First-principles data

Crystal, Space group, Theory, Remark, Result
trigonal CaZn3SSe3, P3m1, SCAN+rVV10, doubtful: the cell isn't fully relaxed, unit cell volume 192.8 Å³; number of formula units Z 1
cubic SrTiO3, Pm-3m, PBEsol, -, cell volume V (5 atoms) 58.98 Å³; volume per atom 11.80 Å³
PdCd2Zn, Pmm2, revPBE, -, conventional cell volume (4 atoms) 73.38 Å³; volume per atom 18.34 Å³
trigonal Sc6Sn2O, P-3m1, r2SCAN+rVV10, -, unit cell volume (Z = 1) 177.6 Å³; volume per atom 19.73 Å³
orthorhombic Hf3MoN2, Amm2, PBE, -, cell volume 175.7 Å³; number of atoms in the cell 12; volume per atom 14.64 Å³
Ba2RuNbO6, P4/mmm, PBE, -, unit cell volume (Z = 1) 136.3 Å³
trigonal BiTeBr, P3m1, r2SCAN+D4, -, unit-cell volume (Z = 1) 106.8 Å³
NbW3Se7Te, P3m1, GFN1-xTB (tight binding), -, conventional cell volume (Z = 1) 223.3 Å³
Pb2HfTiO6, Amm2, r2SCAN, -, conventional cell volume 270.0 Å³; number of atoms in the cell 20; volume per atom 13.50 Å³
TlHCl2, P21/m, r2SCAN+rVV10, -, unit-cell volume (8 atoms) 197.6 Å³
Y2Pt2O7, Fd-3m, r2SCAN, -, volume of the conventional unit cell (88 atoms) 1057 Å³
monoclinic Bi4SeSTe4, Pm, PET-MAD-S 1.6+D3(BJ) (machine-learned potential), -, cell volume V (10 atoms) 324.1 Å³
orthorhombic TbMoFe11, Imm2, r2SCAN, -, unit cell volume (26 atoms) 347.9 Å³; volume per atom 13.38 Å³
rhombohedral Nb3WO6, R3, PET-MAD-S 1.6 (machine-learned potential), -, cell volume (hexagonal axes) 341.6 Å³; number of formula units Z 3
monoclinic K2Lu4TaNbO12, Cm, HSE06, -, unit cell volume (40 atoms) 541.7 Å³
monoclinic Cu6Zn3Ga2, C2/m, r2SCAN, -, conventional cell volume 288.0 Å³; number of atoms in the cell 22
hexagonal WVSe4, P-6m2, PBE+D3(BJ), -, conventional cell volume 117.3 Å³; number of formula units Z 1; volume per atom 19.55 Å³
orthorhombic CrNiP, Pnma, PBEsol, not the ground state, unit cell volume (Z = 4) 131.1 Å³; volume per atom 10.93 Å³
orthorhombic Sb2Se3, -, rVV10, -, conventional cell volume (20 atoms) 577.2 Å³
hexagonal KCoH3, P63/mmc, r2SCAN, -, unit cell volume (10 atoms) 123.2 Å³
hexagonal LiPd, P-6m2, PBE, -, cell volume V 28.27 Å³; number of formula units Z 1
SrCoTeO5, C2/c, HSE06, -, unit cell volume 440.0 Å³; number of atoms in the cell 32
rhombohedral SrMg2Rh, R3m, SevenNet-l3i5 (machine-learned potential), -, "volume of the unit cell (hexagonal axes, Z = 3) 320.1 Å³"
orthorhombic In2Ga3As5, Imm2, HSE06, -, unit cell volume 499.7 Å³; number of atoms in the cell 20; volume per atom 24.99 Å³
hexagonal Zr4InC3, P63/mmc, PBEsol, -, unit-cell volume 245.4 Å³; number of atoms in the cell 16
ScRhAuSn, I-4m2, r2SCAN, -, unit cell volume 143.4 Å³; number of atoms in the cell 8
tetragonal HgCoC4N4Se4, I-4, PBEsol, -, cell volume 604.4 Å³; number of atoms in the cell 28
triclinic AsS3, P1, r2SCAN+rVV10, -, volume of the unit cell (8 atoms) 208.1 Å³
NbCo2Ru, P4/mmm, SevenNet-0 (machine-learned potential), -, unit cell volume 52.09 Å³; number of atoms in the cell 4; volume per atom 13.02 Å³
tetragonal Tl2ICl, P4/mmm, r2SCAN+rVV10, -, unit-cell volume (4 atoms) 127.3 Å³; volume per atom 31.83 Å³
tetragonal Ag2CdSiTe4, I-42m, vdW-DF-C09, -, unit-cell volume 491.9 Å³; number of atoms in the cell 16; volume per atom 30.74 Å³
anti-CdI2-type Ta2C, -, SCAN, -, unit cell volume 40.78 Å³; number of atoms in the cell 3; volume per atom 13.59 Å³